First-principles data

Formula & Space group & Functional & Remark & Result \\
\hline
Pt2HfS2Se4 & C2/m & SCAN+rVV10 & - & unit cell volume 395.6 Å³; number of atoms in the cell 18 \\
molybdic oxide (MoO3) & P63 & r²SCAN & - & unit cell volume (Z = 2) 97.68 Å³ \\
Cu2AuSbS4 & I-42m & PET-MAD-S 1.6 (machine-learned potential) & - & unit-cell volume 330.0 Å³; number of atoms in the cell 16 \\
SnNiEuGe2 & I4mm & SevenNet-l3i5 (machine-learned potential) & - & volume of the conventional unit cell 207.1 Å³; number of atoms in the cell 10 \\
Pt10FeNi & P2/m & r²SCAN & not the ground state & unit cell volume (12 atoms) 180.7 Å³ \\
ZnEuSbF & P4/nmm & PBEsol & - & unit cell volume 162.6 Å³; number of formula units Z 2 \\
Sn2Mn6CN & C2/m & r²SCAN & doubtful & unit-cell volume 279.1 Å³; number of formula units Z 2; volume per atom 13.96 Å³ \\
Li2GeWS6 & R3 & PET-OMat-S (machine-learned potential) & - & cell volume (hexagonal axes, Z = 3) 603.7 Å³; volume per atom 20.12 Å³ \\
Mn3Sr2AsP3 & Imm2 & r²SCAN & - & unit-cell volume 748.4 Å³; number of atoms in the cell 36 \\
InAu2Pt & P4/mmm & MACE-MPA-0 (machine-learned potential) & - & volume of the conventional unit cell (Z = 1) 71.78 Å³ \\
Au3Ti & Pm-3m & MACE-MPA-0 (machine-learned potential) & - & unit-cell volume (Z = 1) 71.09 Å³ \\
Al3CdLa2 & R-3m & PBEsol & - & unit-cell volume (hexagonal axes, Z = 3) 404.8 Å³ \\